Computed values

Calculations on Sn7Si (R3m) (+1.5% biaxial strain in the (11-20) plane) with PET-OMAD-S (machine-learned potential) yield a lowest zone-center optical phonon frequency (negative if imaginary) of 26.14 cm⁻¹. Calculations on Cu1 Mn1 O6 Sr3 (C2/c) with r2SCAN+U (remark: without LO-TO splitting) yield a highest-frequency Γ mode without LO–TO splitting of 621 cm⁻¹. With r²SCAN, we obtain for SrCa8Ir2 (C2/m) a mean Sr Bader volume of 40.6 Å3, a mean Ca Bader volume of 26.5 Å3 and a mean Ir Bader volume of 58.8 Å3. Calculations on FeNi9Si2 (P4/mmm) with r2SCAN + SOC yield a spin-only saturation magnetization μ₀M_s of 0.57 T. With r2SCAN + SOC, we obtain for Na2CuP (Cmcm) (remark: The undoped crystal's own electrons and holes change the coefficient by 10 μV/K or more up to 10¹⁹ per cm³ at 900 K, and the second set's often at heavier doping and lower temperature too. Those values hang on the gap, and on giving electrons and holes the same relaxation time. r2SCAN usually makes a gap too narrow. HSE06 gives these bands a gap of 1.31 eV) an intrinsic conductivity normalised by the relaxation time τ at 600 K of 0.0024 ×10¹⁸ per Ω m s and an intrinsic conductivity normalised by the relaxation time τ at 900 K of 0.072 ×10¹⁸ per Ω m s. Calculations on K4(CO3)2·3H2O (C2/c) with r2SCAN+rVV10 yield an rms displacement u_rms of K along [100] at T = 298 K of 0.138 Å, an rms displacement of K along the b axis at 298 K of 0.143 Å, a root-mean-square displacement of potassium along the c axis at 298 K of 0.123 Å, an rms displacement u_rms of H along [100] at T = 298 K of 0.205 Å, an rms displacement of H along the b axis at 298 K of 0.176 Å and a root-mean-square displacement of hydrogen along the c axis at 298 K of 0.197 Å. With r2SCAN+rVV10, we obtain for L-Mg₂NF(001) deposited on cubic BaZrO₃(100) an ideal work of separation (W_sep) of 2.73 J m⁻², a shortest distance across the interface of 2.04 Å and an interface dipole Δ of -0.372 eV. With r2SCAN+rVV10, we obtain for In2 Mg3 S6 (P3m1) a mean Mg Bader volume of 6.3 Å3, a mean In Bader volume of 16.8 Å3 and a mean S Bader volume of 33.4 Å3.